Calculated properties

Compound & Symmetry & Functional & Result & expt. \\
\hline
Al2 O9 Sc4 & P2₁/c & r2SCAN & elastic shear modulus 70 GPa; Young's modulus (Y) 183 GPa & - \\
F3 K4 Sn1 & I4̄3m & r2SCAN & elastic shear modulus 12 GPa; Young's modulus (Y) 32 GPa & - \\
Ba1 O7 Si2 Zn2 & Cmcm & r2SCAN & elastic shear modulus 30 GPa; Young's modulus (Y) 81 GPa & - \\
Ca1 Ga2 O6 Sn1 & R3 & r2SCAN & elastic shear modulus 70.8 GPa; Young's modulus (Y) 186 GPa; Poisson's ratio 0.31; density 5.86 g/cm^3; bulk modulus (K) 161 GPa; universal anisotropy 0.69 & - \\
Pt2 S2 Y7 & Imm2 & r2SCAN & elastic shear modulus 34.3 GPa; Young's modulus (Y) 87.8 GPa; Poisson's ratio 0.28; density 6.60 g/cm^3; bulk modulus (K) 64.1 GPa; universal anisotropy 0.47 & - \\
Al1 Ga4 Rh5 & P4/mmm & r2SCAN & elastic shear modulus 83.9 GPa; Young's modulus (Y) 222 GPa; Poisson's ratio 0.32; density 10.1 g/cm^3; bulk modulus (K) 212 GPa; universal anisotropy 0.03 & - \\
Ba7 Ga24 Ru8 & P4/mmm & r2SCAN & elastic shear modulus 42 GPa; Young's modulus (Y) 107 GPa & - \\
Ge1 O2 V1 & C2/m & r2SCAN+U & elastic shear modulus 62.7 GPa; Young's modulus (Y) 162 GPa; Poisson's ratio 0.30; density 5.33 g/cm^3; bulk modulus (K) 128 GPa; universal anisotropy 0.98 & - \\
H6 Mg1 O16 S4 & P2₁/c & r2SCAN+rVV10 & elastic shear modulus 16.6 GPa; Young's modulus (Y) 40.5 GPa; Poisson's ratio 0.22; density 2.41 g/cm^3; bulk modulus (K) 20.2 GPa; universal anisotropy 1.7 & - \\
Au6 Ca2 Ga1 & P3̄m1 & r2SCAN & elastic shear modulus 11.4 GPa; Young's modulus (Y) 32.9 GPa; Poisson's ratio 0.44; density 12.1 g/cm^3; bulk modulus (K) 93.0 GPa; universal anisotropy 2.3 & - \\
Nb1 Pt2 & Immm & r2SCAN & elastic shear modulus 114 GPa; Young's modulus (Y) 299 GPa; Poisson's ratio 0.31; density 16.9 g/cm^3; bulk modulus (K) 263 GPa; universal anisotropy 0.72 & - \\
LaGaN & R-3m & r2SCAN & elastic shear modulus 52.2 GPa; Young's modulus (Y) 132 GPa; Poisson's ratio 0.27; density 6.39 g/cm^3; bulk modulus (K) 95.3 GPa; universal anisotropy 0.81 & - \\
Ti6TaRu5 & Immm & r2SCAN & elastic shear modulus 89.3 GPa; Young's modulus (Y) 235 GPa; Poisson's ratio 0.31; density 9.08 g/cm^3; bulk modulus (K) 211 GPa; universal anisotropy 0.19 & - \\
As2 Se3 & P3̄m1 & r2SCAN+rVV10 & elastic shear modulus 22.5 GPa; Young's modulus (Y) 56.9 GPa; Poisson's ratio 0.26; density 5.50 g/cm^3; bulk modulus (K) 35.9 GPa; universal anisotropy 2.4 & As2 Se3 (amorphous): shear modulus 7 GPa, density 4.62 g/cm³ (290 K), bulk modulus 14 GPa; As2 Se3 (amorphous, glass): Young's modulus 18.3 GPa, Poisson's ratio 0.288 \\
H1 Na1 O4 Se1 & P2₁/c & r2SCAN & elastic shear modulus 15.6 GPa; Young's modulus (Y) 39.6 GPa; Poisson's ratio 0.27; density 3.07 g/cm^3; bulk modulus (K) 28.2 GPa; universal anisotropy 0.45 & - \\
Ca2 Cu3 Zn2 & C2/m & r2SCAN & elastic shear modulus 23.9 GPa; Young's modulus (Y) 63.2 GPa; Poisson's ratio 0.32; density 5.10 g/cm^3; bulk modulus (K) 57.4 GPa; universal anisotropy 2.0 & - \\
K3NaSn3Se8 & P4/nbm & r2SCAN & elastic shear modulus 9 GPa; Young's modulus (Y) 23 GPa & - \\
Ta2PtSe7 & C2/m & r2SCAN+rVV10 & elastic shear modulus 23.6 GPa; Young's modulus (Y) 59.1 GPa; Poisson's ratio 0.25; density 8.23 g/cm^3; bulk modulus (K) 31.6 GPa; universal anisotropy 4.3 & - \\
NaFeAl4O8 & P2/m & r2SCAN+U & elastic shear modulus 95 GPa; Young's modulus (Y) 244 GPa & - \\
Li1 Nb3 O8 & P2₁/c & r2SCAN & elastic shear modulus 61 GPa; Young's modulus (Y) 154 GPa & - \\
Ag1 Ba6 Mg5 & Cmmm & r2SCAN & elastic shear modulus 9.8 GPa; Young's modulus (Y) 24.7 GPa; Poisson's ratio 0.26; density 3.59 g/cm^3; bulk modulus (K) 17.5 GPa; universal anisotropy 2.1 & - \\
Ir2 Sc1 Y2 & C2/m & r2SCAN & elastic shear modulus 29.5 GPa; Young's modulus (Y) 81.0 GPa; Poisson's ratio 0.37; density 9.22 g/cm^3; bulk modulus (K) 105 GPa; universal anisotropy 0.71 & - \\
YAl3Ge3 & R-3 & r2SCAN & elastic shear modulus 44 GPa; Young's modulus (Y) 108 GPa & - \\
Au2 Nb1 S4 V1 & P6̄m2 & r2SCAN & elastic shear modulus 48.7 GPa; Young's modulus (Y) 125 GPa; Poisson's ratio 0.29; density 7.63 g/cm^3; bulk modulus (K) 83.2 GPa; universal anisotropy 2.2 & - \\